DFT results

According to r2SCAN, Fe₃Pd₃Pt₂ (Pmmm) has an elastic constant (C11) of 254 GPa, an elastic constant (C12) of 177 GPa, an elastic constant (C13) of 166 GPa, an elastic constant (C22) of 258 GPa, an elastic constant (C23) of 162 GPa and an elastic constant (C33) of 280 GPa.
According to r2SCAN+U, CaMn₈O₁₆ (Pc) has an energy of formation of -2.02 eV/atom.
According to r2SCAN, BaMgPF (P4/nmm) (remark: without LO-TO splitting) has a top optical phonon of 375 cm-1.
At the r2SCAN+rVV10 level, C₁₇H₁₂F₃NO₂ (P1̄) shows an electron mass (at 19° from [101]) of 5.8 m_e, an electron mass (at 21° from a) of 7.3 m_e and an electron mass (along b) of 14 m_e.
At the r2SCAN+rVV10 level, Ba₄Ta₂O₉ (101̄2) covered by Cu₂HgSiS₄ (110) shows a work of separation of 0.72 J/m², a shortest distance across of 1.61 Å and an interface dipole of 1.87 eV.
According to r2SCAN+U shifted to the HSE06 gap, Ca₂CrF₆ (P4₂/mnm) has a refractive index at long wavelengths of 1.44, an electronic permittivity of 2.08, a refractive index at 589 nm of 1.45, a birefringence at long wavelengths of 0.012, a birefringence at 589 nm of 0.013 and a Abbe number of 82.
At the PBEsol+DMFT level, Fe₂Pt₃Pd₇ (C2/m) (+5.4% shear strain between [010] and [100]) shows a largest lasting moment of a d shell in the paramagnet of 2.976 μB and a largest instantaneous moment of a d shell of 3.097 μB.
According to r2SCAN, Cu12Zn3Si (P4/mmm) has an electrons per atom (filled shells, Cu 3d) of 9.8, a band centre from the Fermi level (filled shells, Cu 3d) of -3.35 eV, an electrons per atom (filled shells, Zn 3d) of 10, a band centre from the Fermi level (filled shells, Zn 3d) of -7.75 eV, an electrons per atom (filled shells, Si 3p) of 3.5 and a band centre from the Fermi level (filled shells, Si 3p) of -4.46 eV.
At the r2SCAN shifted to the HSE06 gap level, NaHoCr₂O₈ (I4̄m2) shows a refractive index at 589 nm (across c) of 2.16 and a refractive index at 589 nm (along c) of 2.29.
According to r2SCAN, KLiSi₂O₅ (P2₁) (at 600 K) has a lattice thermal conductivity of 1.7 W/(m K), an isotopically pure lattice thermal conductivity of 1.7 W/(m K), a lattice thermal conductivity in 100 nm grains of 1.7 W/(m K), a lattice thermal diffusivity of 0.62 mm²/s, an isochoric heat capacity of 2.76 MJ/(m³ K) and a heat capacity weighted anharmonic linewidth percent of frequency of 5.9.
According to r2SCAN, PdPt5 (Cmmm) has an energy of formation of 0.00 eV/atom.
According to r2SCAN, In₁₄GaBi (P4/mmm) has a volume of 26.4 Å³/atom.
At the r2SCAN+rVV10 level, PtO₂ (010) covered by Cu₂SnTe₃ (010) (remark: this method failed a lab check: work of separation) shows a work of separation of 1.30 J/m².
According to r2SCAN+rVV10, Co2PdSe6 (C2/m) has a resistivity times mean free path along worst axis of 69.3 ×10⁻¹⁶ Ω m².
According to r2SCAN, CrPTe (P2₁3) has a field gradient Vzz (Te) of 41.0 ×10²¹ V/m² and a field gradient's asymmetry (Te) of 0.00.
According to r2SCAN+U+rVV10, VRe2O9 (Cmc21) has an energy of formation of -1.90 eV/atom.
At the r2SCAN level, Ca₂WO₅ (Pnma) shows a field gradient Vzz (W) of -10.7 ×10²¹ V/m² and a field gradient's asymmetry (W) of 0.14.
At the r2SCAN+U+rVV10 level, Tl2WI2Cl4 (C2/m) shows a nearest neighbours (W–Cl) of 2.38 Å, a nearest neighbours (W–I) of 2.80 Å and a nearest neighbours (Tl–Cl) of 3.40 Å.
According to r2SCAN+rVV10, Tl2ScCl5 (Cmcm) has a field gradient Vzz (Tl) of -4.42 ×10²¹ V/m², a field gradient's asymmetry (Tl) of 0.27, a field gradient Vzz (Sc) of 3.92 ×10²¹ V/m², a field gradient's asymmetry (Sc) of 0.11, a quadrupole coupling size (Sc) of 20.9 MHz and a highest NQR line (Sc) of 4.47 MHz.
According to evGW@r2SCAN, C₁₁H₁₇NO₃ (P1) has a calculated band gap of 8.56 eV.
According to rev-vdW-DF2, MgAg₂SiSe₄ (I4̄2m) has a calculated smallest direct gap of 0.736 eV.
At the HSE06 level, K₂YAcTe₄ (P2/m) shows a calculated band gap of 2.19 eV.
At the HSE06 level, NaHf2VF11 (C2/m) shows an electronic permittivity of 2.13, a refractive index of 1.46, a birefringence of 0.002, a reflectance below the gap of 0.035 and an electronic polarisability of 14.1 Å³ per formula unit.
At the r2SCAN level, Sc6P2Se3S (C2/m) shows a reflectance (450 nm) of 25 %, a reflectance (550 nm) of 20 %, a reflectance (633 nm) of 22 % and a reflectance (650 nm) of 23 %.
At the r2SCAN level, Sc₂SeS₂ (Immm) shows a mean electron mass of 0.54 m_e.
At the r2SCAN level, RuIrZnGa (F-43m) shows a states at the Fermi level per eV per atom of its element (Ru 4d) of 1.92, a states at the Fermi level per eV per atom of its element (Ir 5d) of 1.19, a states at the Fermi level per eV per atom of its element (Zn 3d) of 0.054, a states at the Fermi level per eV per atom of its element (Ga 4s) of 0.031 and a states at the Fermi level per eV per atom of its element (Ga 4p) of 0.16.
At the r2SCAN+rVV10 level, CeGaBr (P3̄m1) shows a hole mass (in the ab plane) of 2.6 m_e and a hole mass (along c) of 4.3 m_e.
According to HSE06, interstitial O in MgSnO3 (R3c) has a transition level above valence band (+2/+1) of 0.97 eV, a transition level below conduction band (+2/+1) of 3.17 eV, a transition level above valence band (+1/0) of 1.19 eV, a transition level below conduction band (+1/0) of 2.96 eV, a transition level above valence band (0/-2) of 3.51 eV and a transition level below conduction band (0/-2) of 0.63 eV.
At the BLYP level, Rh₄CuAl₅ (P4/mmm) (+2.4% biaxial strain in the (001) plane, other dimensions held) shows an energy relative to the unstrained cell of 16.92 meV/atom and a mean in-plane stress, positive in tension of 7.701 GPa.
According to PBEsol+DMFT, Mo₂SSeTe₂ (P3m1) has a largest lasting moment of a d shell in the paramagnet of 0.061 μB, a largest instantaneous moment of a d shell of 1.763 μB and a mass enhancement of the quasiparticles of 1.075.
According to r2SCAN+rVV10 with HSE06 band edges, Al at the Be position in ZnBeTe₂ (Pmn2₁) has a transition level above valence band (+1/-1) of 1.94 eV and a transition level below conduction band (+1/-1) of 0.63 eV.
According to PET-MAD-S 1.6 (machine-learned potential), K₄Na₂PBi (P6̄m2) (on the lattice of K4Na2AsBi) has a shear modulus (Hill average) of 8.79 GPa, a Young's modulus (Hill average) of 21.61 GPa, an elastic constant C11 of 26.79 GPa, an elastic constant C12 of 9.75 GPa, an elastic constant C13 of 6.36 GPa and an elastic constant C33 of 22.10 GPa.